Computed values

| formula | space group | method | result |
|---|---|---|---|
| Sc2Pt2Zn3 | C2/m | r2SCAN meta-GGA | mean Bader basin volume (Sc) 11.2 Å³; mean Bader basin volume (Pt) 25.0 Å³; mean Bader basin volume (Zn) 15.3 Å³ |
| IrSe$_2$ | No. 62 | r2SCAN meta-GGA | mean Bader basin volume (Ir) 17.5 Å³; mean Bader basin volume (Se) 21.0 Å³ |
| WCr$_4$F$_{12}$ | No. 139 | r2SCAN+U | mean Bader basin volume (Cr) 11.6 Å³; mean Bader basin volume (W) 10.8 Å³; mean Bader basin volume (F) 14.3 Å³ |
| PtF$_5$ | No. 15 | r2SCAN+rVV10 | mean Bader basin volume (Pt) 11.2 Å³; mean Bader basin volume (F) 12.7 Å³ |
| Cu$_6$SrSb$_4$ | No. 174 | r2SCAN meta-GGA | mean Bader basin volume (Sr) 18.6 Å³; mean Bader basin volume (Cu) 14.4 Å³; mean Bader basin volume (Sb) 25.6 Å³ |
| ScGe2 | Cmcm | r2SCAN meta-GGA | mean Bader basin volume (Sc) 11.3 Å³; mean Bader basin volume (Ge) 22.0 Å³ |
| LiAuCm4O8 | Cmmm | r2SCAN meta-GGA | mean Bader basin volume (Li) 3.4 Å³; mean Bader basin volume (Au) 17.2 Å³; mean Bader basin volume (Cm) 16.9 Å³; mean Bader basin volume (O) 13.0 Å³ |
| Pt$_7$Pd$_2$La$_3$ | No. 166 | r2SCAN meta-GGA | mean Bader basin volume (La) 19.9 Å³; mean Bader basin volume (Pd) 17.1 Å³; mean Bader basin volume (Pt) 19.7 Å³ |
| Hg3TiO2F6 | R-3m | r2SCAN+rVV10 | mean Bader basin volume (Hg) 19.3 Å³; mean Bader basin volume (Ti) 6.4 Å³; mean Bader basin volume (O) 13.6 Å³; mean Bader basin volume (F) 13.1 Å³ |
| Zr6RhGa2 | P-62m | r2SCAN meta-GGA | mean Bader basin volume (Zr) 18.1 Å³; mean Bader basin volume (Rh) 25.0 Å³; mean Bader basin volume (Ga) 24.6 Å³ |
| Hf$_3$N$_2$ | No. 164 | r2SCAN meta-GGA | mean Bader basin volume (Hf) 15.1 Å³; mean Bader basin volume (N) 11.9 Å³ |
| gillespite-type CrCaSi$_4$O$_{10}$ | - | r2SCAN+U | mean Bader basin volume (Ca) 12.1 Å³; mean Bader basin volume (Cr) 15.2 Å³; mean Bader basin volume (Si) 2.7 Å³; mean Bader basin volume (O) 16.8 Å³ |